Calculated properties

crystal & symmetry & functional & result \\
\hline
InAlMg$_{6}$ & P4/mmm, No. 123 & LAK & conventional cell volume 172.0 Å³; number of formula units Z 1; volume per atom 21.50 Å³ \\
Co$_{3}$Ag$_{2}$ & R$\bar{3}$m, No. 166 & GGA-PBEsol & conventional cell volume (hexagonal axes, 15 atoms) 195.4 Å³ \\